First-principles data

| Formula | Symmetry | Case | Theory | Result |
|---|---|---|---|---|
| Ba4GaTaO8 | Cmmm | at 600 K | r2SCAN | wavenumber below which modes carry 50% of the heat in a polycrystal with 100 nm grains 63 cm-1; wavenumber below which modes carry 90% of the heat in a polycrystal with 100 nm grains 331 cm-1 |
| Gd3AlCrS7 | No. 1 | temp. 600 K | r2SCAN | wavenumber below which modes carry 50% of the heat in a polycrystal with 100 nm grains 35 cm-1; wavenumber below which modes carry 90% of the heat in a polycrystal with 100 nm grains 89 cm-1 |
| spinel Co3Se4 | - | temp. 300 K | r2SCAN | wavenumber below which modes carry 50% of the heat in a polycrystal with 100 nm grains 78 cm-1; wavenumber below which modes carry 90% of the heat in a polycrystal with 100 nm grains 172 cm-1 |
| CeRu4As12 | Im-3 | at 300 K | r2SCAN | wavenumber below which modes carry 50% of the heat in a polycrystal with 100 nm grains 101 cm-1; wavenumber below which modes carry 90% of the heat in a polycrystal with 100 nm grains 200 cm-1 |
| BiScS3 | P21/m | at 600 K | r2SCAN+rVV10 | wavenumber below which modes carry 50% of the heat in a polycrystal with 100 nm grains 53 cm-1; wavenumber below which modes carry 90% of the heat in a polycrystal with 100 nm grains 195 cm-1 |
| TaBO4 | I41/amd | at 600 K | r2SCAN | wavenumber below which modes carry 50% of the heat in a polycrystal with 100 nm grains 116 cm-1; wavenumber below which modes carry 90% of the heat in a polycrystal with 100 nm grains 383 cm-1 |
| UO3 | P212121 | at 600 K | r2SCAN | wavenumber below which modes carry 50% of the heat in a polycrystal with 100 nm grains 60 cm-1; wavenumber below which modes carry 90% of the heat in a polycrystal with 100 nm grains 654 cm-1 |
| wurtzite GaSb | P63mc | at 300 K | r2SCAN+rVV10 | wavenumber below which modes carry 50% of the heat in a polycrystal with 100 nm grains 60 cm-1; wavenumber below which modes carry 90% of the heat in a polycrystal with 100 nm grains 118 cm-1 |
| CsNa3Li12Ge4O16 | No. 87 | temp. 300 K | r2SCAN | wavenumber below which modes carry 50% of the heat in a polycrystal with 100 nm grains 53 cm-1; wavenumber below which modes carry 90% of the heat in a polycrystal with 100 nm grains 325 cm-1 |
| Ba4ZrSe6 | R-3c | at 600 K | r2SCAN+rVV10 | wavenumber below which modes carry 50% of the heat in a polycrystal with 100 nm grains 40 cm-1; wavenumber below which modes carry 90% of the heat in a polycrystal with 100 nm grains 122 cm-1 |
| BaSi7N10 | Pc | at 600 K | r2SCAN | wavenumber below which modes carry 50% of the heat in a polycrystal with 100 nm grains 237 cm-1; wavenumber below which modes carry 90% of the heat in a polycrystal with 100 nm grains 566 cm-1 |
| YAlCO | No. 186 | temp. 300 K | r2SCAN | wavenumber below which modes carry 50% of the heat in a polycrystal with 100 nm grains 135 cm-1; wavenumber below which modes carry 90% of the heat in a polycrystal with 100 nm grains 298 cm-1 |
| HfS2 | No. 227 | temp. 300 K | r2SCAN | wavenumber below which modes carry 50% of the heat in a polycrystal with 100 nm grains 45 cm-1; wavenumber below which modes carry 90% of the heat in a polycrystal with 100 nm grains 86 cm-1 |
| Li3SrMnN3 | No. 148 | temp. 300 K | r2SCAN | wavenumber below which modes carry 50% of the heat in a polycrystal with 100 nm grains 75 cm-1; wavenumber below which modes carry 90% of the heat in a polycrystal with 100 nm grains 212 cm-1 |
| Ag2Ta4O11 | No. 167 | temp. 300 K | r2SCAN | wavenumber below which modes carry 50% of the heat in a polycrystal with 100 nm grains 96 cm-1; wavenumber below which modes carry 90% of the heat in a polycrystal with 100 nm grains 424 cm-1 |
| cubic perovskite RbMgF3 | - | temp. 300 K | r2SCAN | wavenumber below which modes carry 50% of the heat in a polycrystal with 100 nm grains 164 cm-1; wavenumber below which modes carry 90% of the heat in a polycrystal with 100 nm grains 302 cm-1 |
| TlZr2(PO4)3 | R-3c | at 300 K | r2SCAN | wavenumber below which modes carry 90% of the heat in a polycrystal with 100 nm grains 345 cm-1 |
| Zr3Ni4Bi2Sb2 | I-42m | at 600 K | r2SCAN | wavenumber below which modes carry 50% of the heat in a polycrystal with 100 nm grains 56 cm-1; wavenumber below which modes carry 90% of the heat in a polycrystal with 100 nm grains 138 cm-1 |
| Mg6CrS8 | No. 225 | temp. 300 K | r2SCAN | wavenumber below which modes carry 50% of the heat in a polycrystal with 100 nm grains 109 cm-1; wavenumber below which modes carry 90% of the heat in a polycrystal with 100 nm grains 247 cm-1 |
| LaS2 | No. 62 | temp. 300 K | r2SCAN | wavenumber below which modes carry 50% of the heat in a polycrystal with 100 nm grains 65 cm-1; wavenumber below which modes carry 90% of the heat in a polycrystal with 100 nm grains 144 cm-1 |
| Mg2ZrO4 | C2/m | at 600 K | r2SCAN | wavenumber below which modes carry 50% of the heat in a polycrystal with 100 nm grains 104 cm-1; wavenumber below which modes carry 90% of the heat in a polycrystal with 100 nm grains 386 cm-1 |
| InPO4 | Pnma | at 300 K | r2SCAN | wavenumber below which modes carry 50% of the heat in a polycrystal with 100 nm grains 80 cm-1; wavenumber below which modes carry 90% of the heat in a polycrystal with 100 nm grains 225 cm-1 |
| Cr(BF4)2 | No. 15 | temp. 300 K | r2SCAN+U | wavenumber below which modes carry 50% of the heat in a polycrystal with 100 nm grains 44 cm-1; wavenumber below which modes carry 90% of the heat in a polycrystal with 100 nm grains 386 cm-1 |
| SrCaZnSb2 | No. 36 | temp. 300 K | r2SCAN+rVV10 | wavenumber below which modes carry 50% of the heat in a polycrystal with 100 nm grains 59 cm-1; wavenumber below which modes carry 90% of the heat in a polycrystal with 100 nm grains 151 cm-1 |